Computed values

* Zn3BeSe4 (space group P-43m), Zn vacancy: HSE (remark: further charges may be stable) transition level below conduction band (+2/0) 2.71 eV, transition level above valence band (0/-1) 0.74 eV, transition level below conduction band (0/-1) 2.25 eV, transition level above valence band (-1/-2) 0.89 eV, transition level below conduction band (-1/-2) 2.09 eV
* YP5O14 (space group C2/c), interstitial O: r²SCAN with HSE06 band edges transition level below conduction band (+2/+1) 7.34 eV, transition level above valence band (+1/0) 1.88 eV, transition level below conduction band (+1/0) 5.61 eV, transition level above valence band (0/-1) 2.50 eV, transition level below conduction band (0/-1) 4.99 eV
* Sr₃B₆O₁₁F₂ (space group P2₁), S(F), position 2a, x/a = 0.37, y/b = 0.92, z/c = 0.39: r²SCAN with HSE06 band edges transition level below conduction band (+3/+2) 6.68 eV, transition level above valence band (+2/+1) 0.91 eV, transition level below conduction band (+2/+1) 6.33 eV, transition level above valence band (+1/0) 2.33 eV, transition level below conduction band (+1/0) 4.91 eV
* Cs₃AsS₄ (space group Pnma), N(S), direct coordinates 0.21 0.25 0.75, Wyckoff symbol 4c: r²SCAN+rVV10 with HSE06 band edges transition level below conduction band (+2/+1) 3.23 eV, transition level above valence band (+1/0) 1.10 eV, transition level below conduction band (+1/0) 2.37 eV
* GeIrSe (space group P2₁), V(Se), position 2a, x/a = 0.15, y/b = 0.75, z/c = 0.62: r²SCAN with HSE06 band edges (remark: further charges may be stable) transition level below conduction band (0/-1) 0.28 eV, transition level below conduction band (-1/-2) 0.24 eV
* GaN, Ge(Ga): HSE (remark: further charges may be stable) transition level below conduction band (+1/0) 0.03 eV [experiment: GaN (P63mc): defect level below the conduction band 30 meV (for Ge, donor, Ga site, optical studies)]
* double perovskite ScCa₂SbO₆, V(Sc): r²SCAN with HSE06 band edges (remark: further charges may be stable) transition level below conduction band (+3/+1) 4.72 eV, transition level above valence band (-2/-3) 1.94 eV, transition level below conduction band (-2/-3) 3.84 eV
* SrSeO3 (space group P21/m), interstitial O: r²SCAN with HSE06 band edges transition level below conduction band (+2/+1) 4.56 eV, transition level above valence band (+1/0) 0.72 eV, transition level below conduction band (+1/0) 4.43 eV, transition level above valence band (-1/-2) 3.43 eV, transition level below conduction band (-1/-2) 1.72 eV
* Bi₂WO₁₀Te₂ (space group C2/c), N(O), Wyckoff position 8f (0.22, -0.0, 0.45): r²SCAN+rVV10 with HSE06 band edges transition level below conduction band (+3/+2) 3.44 eV
* La2MoO6 (space group I41/acd), N on O's site, site 32g at 0.17 0.08 0.84: r²SCAN with HSE06 band edges (remark: further charges may be stable) transition level below conduction band (+3/+2) 3.44 eV, transition level above valence band (+2/+1) 0.74 eV, transition level below conduction band (+2/+1) 3.26 eV, transition level above valence band (+1/-1) 1.60 eV, transition level below conduction band (+1/-1) 2.40 eV